DFT results

Task: estimate the r2SCAN result for monoclinic Co1 Cu2 Te3 in C2/m, monoclinic.
Answer: interband part of Im ε(ω) at a photon energy of 3 eV 7.3 and interband part of Im ε(ω) at a photon energy of 5 eV 8.1

Q: What does r2SCAN give for trigonal Ba2 In2 Sr1 in P-3m1, trigonal?
A: The interband part of Im ε(ω) at a photon energy of 3 eV is 6.2 and the interband part of Im ε(ω) at a photon energy of 5 eV is 3.2.

Q: What does r2SCAN give for Sc4GeS3 in I4/mmm?
A: The interband part of Im ε(ω) at a photon energy of 3 eV is 7.8 and the interband part of Im ε(ω) at a photon energy of 5 eV is 5.8.

Q: What does r2SCAN give for tetragonal Ca2 In9 La1 in P4/mmm, tetragonal?
A: The interband part of Im ε(ω) at a photon energy of 0.5 eV is 90, the interband part of Im ε(ω) at a photon energy of 0.75 eV is 62, the interband part of Im ε(ω) at a photon energy of 1 eV is 57, the interband part of Im ε(ω) at a photon energy of 1.25 eV is 53, the interband part of Im ε(ω) at a photon energy of 1.5 eV is 37 and the interband part of Im ε(ω) at a photon energy of 2 eV is 16.

Q: What does r2SCAN give for orthorhombic Au2 In5 Sr1 in Immm, orthorhombic?
A: The interband part of Im ε(ω) at a photon energy of 3 eV is 12 and the interband part of Im ε(ω) at a photon energy of 5 eV is 2.7.

Q: What does r2SCAN give for tetragonal Pd1 Rh2 Sn1 in P4/mmm, tetragonal?
A: The interband part of Im ε(ω) at a photon energy of 3 eV is 17 and the interband part of Im ε(ω) at a photon energy of 5 eV is 8.3.

Task: estimate the r2SCAN result for tetragonal Co1 Ru3 Zr4 in P4/mmm, tetragonal.
Answer: interband part of Im ε(ω) at a photon energy of 0.5 eV 36, interband part of Im ε(ω) at a photon energy of 0.75 eV 24, interband part of Im ε(ω) at a photon energy of 1 eV 24, interband part of Im ε(ω) at a photon energy of 1.25 eV 26, interband part of Im ε(ω) at a photon energy of 1.5 eV 25 and interband part of Im ε(ω) at a photon energy of 2 eV 21

Q: What does r2SCAN give for orthorhombic Cu2 P1 S3 in Imm2, orthorhombic?
A: The interband part of Im ε(ω) at a photon energy of 0.5 eV is 4.9, the interband part of Im ε(ω) at a photon energy of 0.75 eV is 7.8, the interband part of Im ε(ω) at a photon energy of 1 eV is 3.9, the interband part of Im ε(ω) at a photon energy of 1.25 eV is 2.6, the interband part of Im ε(ω) at a photon energy of 1.5 eV is 2.9 and the interband part of Im ε(ω) at a photon energy of 2 eV is 1.5.

Q: What does r2SCAN give for tetragonal Cu1 Pd1 Sn2 Y1 in I-4m2, tetragonal?
A: The interband part of Im ε(ω) at a photon energy of 3 eV is 12 and the interband part of Im ε(ω) at a photon energy of 5 eV is 8.3.

Task: estimate the r2SCAN result for hexagonal Cu2 Y1 in P6/mmm, hexagonal.
Answer: interband part of Im ε(ω) at a photon energy of 3 eV 9.9 and interband part of Im ε(ω) at a photon energy of 5 eV 4.7

Q: What does r2SCAN give for orthorhombic Pd2 Pt3 Zn3 in Immm, orthorhombic?
A: The interband part of Im ε(ω) at a photon energy of 3 eV is 9.9 and the interband part of Im ε(ω) at a photon energy of 5 eV is 6.1.

Task: estimate the r2SCAN result for orthorhombic Mn5 Rh3 in Cmmm, orthorhombic.
Answer: interband part of Im ε(ω) at a photon energy of 3 eV 21 and interband part of Im ε(ω) at a photon energy of 5 eV 7.6

Q: What does r2SCAN give for orthorhombic Ni2 Zn1 Zr2 in Immm, orthorhombic?
A: The interband part of Im ε(ω) at a photon energy of 3 eV is 15 and the interband part of Im ε(ω) at a photon energy of 5 eV is 6.6.

Task: estimate the r²SCAN+rVV10 result for tetragonal Ac1 S1 Sb1 in P4/nmm, tetragonal.
Answer: interband part of Im ε(ω) at a photon energy of 3 eV 2.8 and interband part of Im ε(ω) at a photon energy of 5 eV 8.5

Task: estimate the r²SCAN+rVV10 result for anti-ReO3-type Na3N.
Answer: interband part of Im ε(ω) at a photon energy of 0.5 eV 8.1, interband part of Im ε(ω) at a photon energy of 0.75 eV 6.8, interband part of Im ε(ω) at a photon energy of 1 eV 6.0, interband part of Im ε(ω) at a photon energy of 1.25 eV 5.2, interband part of Im ε(ω) at a photon energy of 1.5 eV 4.7 and interband part of Im ε(ω) at a photon energy of 2 eV 3.6

Task: estimate the r2SCAN result for hexagonal Al3 Mg6 Sr2 in P-62m, hexagonal.
Answer: interband part of Im ε(ω) at a photon energy of 3 eV 9.7 and interband part of Im ε(ω) at a photon energy of 5 eV 2.1

Task: estimate the r2SCAN result for trigonal In2 Nb1 Ti3 in P-3m1, trigonal.
Answer: interband part of Im ε(ω) at a photon energy of 3 eV 13 and interband part of Im ε(ω) at a photon energy of 5 eV 9.5

Q: What does r2SCAN give for Mn2CuGa4 in I4/mmm?
A: The interband part of Im ε(ω) at a photon energy of 0.5 eV is 59, the interband part of Im ε(ω) at a photon energy of 0.75 eV is 37, the interband part of Im ε(ω) at a photon energy of 1 eV is 27, the interband part of Im ε(ω) at a photon energy of 1.25 eV is 18, the interband part of Im ε(ω) at a photon energy of 1.5 eV is 15 and the interband part of Im ε(ω) at a photon energy of 2 eV is 16.

Q: What does r2SCAN give for orthorhombic Al3 Cu13 in Amm2, orthorhombic?
A: The interband part of Im ε(ω) at a photon energy of 3 eV is 10 and the interband part of Im ε(ω) at a photon energy of 5 eV is 6.6.

Q: What does r2SCAN give for orthorhombic Ni4 Sc3 Si4 in Immm, orthorhombic?
A: The interband part of Im ε(ω) at a photon energy of 0.5 eV is 26, the interband part of Im ε(ω) at a photon energy of 0.75 eV is 19, the interband part of Im ε(ω) at a photon energy of 1 eV is 20, the interband part of Im ε(ω) at a photon energy of 1.25 eV is 26, the interband part of Im ε(ω) at a photon energy of 1.5 eV is 24 and the interband part of Im ε(ω) at a photon energy of 2 eV is 19.

Task: estimate the r2SCAN result for TmCo6Ge6 in P6/mmm.
Answer: interband part of Im ε(ω) at a photon energy of 3 eV 15 and interband part of Im ε(ω) at a photon energy of 5 eV 14

Q: What does r2SCAN give for cubic Co4 Cu1 S8 in F-43m, cubic?
A: The interband part of Im ε(ω) at a photon energy of 0.5 eV is 65, the interband part of Im ε(ω) at a photon energy of 0.75 eV is 23, the interband part of Im ε(ω) at a photon energy of 1 eV is 7.8, the interband part of Im ε(ω) at a photon energy of 1.25 eV is 9.5, the interband part of Im ε(ω) at a photon energy of 1.5 eV is 9.3 and the interband part of Im ε(ω) at a photon energy of 2 eV is 10.

Task: estimate the r2SCAN result for orthorhombic C4 Pd1 Sc6 in Cmcm, orthorhombic.
Answer: interband part of Im ε(ω) at a photon energy of 3 eV 9.7 and interband part of Im ε(ω) at a photon energy of 5 eV 7.6

Task: estimate the r2SCAN result for rhombohedral Sr2 Zn7 in R-3m, rhombohedral.
Answer: interband part of Im ε(ω) at a photon energy of 0.5 eV 127, interband part of Im ε(ω) at a photon energy of 0.75 eV 61, interband part of Im ε(ω) at a photon energy of 1 eV 36, interband part of Im ε(ω) at a photon energy of 1.25 eV 36, interband part of Im ε(ω) at a photon energy of 1.5 eV 26 and interband part of Im ε(ω) at a photon energy of 2 eV 14